Calculated properties

## Ca3Fe4Sn13 in Pm-3n
DFT-LDA results
formation enthalpy: -0.25 eV/atom

## Y2Ni3GaGe4 in P-4m2
r2SCAN meta-GGA results
remark: metallic, and in good metals electrons carry most of the heat
longitudinal elastic wave velocity (vl): 4.88 km/s
sound velocity vT (shear mode): 2.34 km/s
Debye sound velocity vD: 2.63 km/s
θ_Debye: 309 K
amorphous limit of the lattice thermal conductivity: 0.83 W/(m·K)

## SrIrNiZn in R3m
MACE-MPA-0 (machine-learned potential) results
min. optical phonon freq. at Γ (imag. as negative): 64.57 cm^-1

## YTiGe in P4/nmm
r2SCAN meta-GGA results
imaginary dielectric function ε2 (interband only) at 3 eV: 12
imaginary dielectric function ε2 (interband only) at 5 eV: 8.2